At the HSE level, interstitial O in K3NaTh2O6 (C2/c) (remark: further charges may be stable) shows a charge-state transition level (0/-2) referenced to the VBM of 3.20 eV and a charge-state transition level (0/-2) under the CBM of 2.07 eV.
At the HSE level, O vacancy in MgGa2O4 (P4122) (site 8d at 0.01 0.26 0.75) (remark: further charges may be stable) shows a charge-state transition level (+2/0) referenced to the VBM of 2.95 eV and a charge-state transition level (+2/0) under the CBM of 1.81 eV.
At the r²SCAN with HSE06 band edges level, a Mg-on-Ga substitution (Mg(Ga)) in CaGa₂S₄ (Fddd) (32h site at (0.09, 0.3, 0.25)) (remark: further charges may be stable) shows a charge-state transition level (0/-1) referenced to the VBM of 0.65 eV and a charge-state transition level (0/-1) under the CBM of 3.30 eV.
According to r²SCAN+rVV10 with HSE06 band edges, a vacant Hg site (Va(Hg)) in MgHgSn₂P₄ (I4̄) (remark: further charges may be stable) has a charge-state transition level (+2/+1) referenced to the VBM of 0.41 eV, a charge-state transition level (+2/+1) under the CBM of 0.93 eV, a charge-state transition level (+1/-2) referenced to the VBM of 0.59 eV and a charge-state transition level (+1/-2) under the CBM of 0.76 eV.
According to HSE, a Tm dopant on an Ag site in Ag2Ga2TeS3 (C2) (remark: further charges may be stable; 4f levels left out) has a charge-state transition level (+2/0) referenced to the VBM of 1.52 eV and a charge-state transition level (+2/0) under the CBM of 0.39 eV.
According to r²SCAN+rVV10 with HSE06 band edges, a Mg-on-Ga substitution (Mg(Ga)) in chalcopyrite AgGaSe₂ (I4̄2d) has a charge-state transition level (0/-1) referenced to the VBM of 0.05 eV and a charge-state transition level (0/-1) under the CBM of 1.39 eV.
At the HSE level, a Nd-on-Sr substitution (Nd(Sr)) in double perovskite Sr₂MgWO₆ (I4/m) (remark: further charges may be stable; 4f levels left out) shows a charge-state transition level (+1/0) referenced to the VBM of 3.95 eV and a charge-state transition level (+1/0) under the CBM of 0.50 eV.
According to HSE, a La antisite on the Zn site (La(Zn)) in LaZnSbO (P4/nmm) has a charge-state transition level (+1/0) referenced to the VBM of 0.58 eV and a charge-state transition level (+1/0) under the CBM of 0.00 eV.